DFT results

compound & space group & case & method & result & experimental value \\
\hline
Li3NbO4 & P63mc & - & PBEsol, harmonic & ratio of upper to lower edge frequency of the lowest phonon band gap (PBEsol, 1 if no gap) 1.13; PBEsol zero-point energy 73.9 meV/atom; phonon entropy at 298 K calculated with the PBEsol functional 133.6 J/(mol K) & - \\
rock-salt RbI & Fm-3m & at 2 GPa & DFT (LDA) & molar heat capacity at constant pressure and 300 K 50.28 J/(mol K); entropy S at T = 298.15 K 105.58 J/(mol K) & RbI (Fm-3m) at ambient pressure: heat capacity = 52.6 J/(mol K) (298.15 K), standard entropy = 28.21 cal/(mol K) (298 K) \\
BaMg₂Sb₂ & P3̄m1 & element: Sb & r2SCAN+rVV10, harmonic, at constant volume & harmonic phonon specific heat Cph at 298 K using the r2SCAN functional 119.0 J/(mol K) & - \\
L12 Pt3In & Pm-3m & - & DFT-PBEsol & frequency of the lowest Γ-point optical mode (negative values denote imaginary frequencies) 103.2 cm-1; average linear thermal expansion coefficient at 300 K 10.10 ppm/K; Grüneisen coefficient at a temperature of 300 K 2.697; molar heat capacity at constant pressure and 300 K 101.20 J/(mol K); entropy S at T = 298.15 K 165.00 J/(mol K) & - \\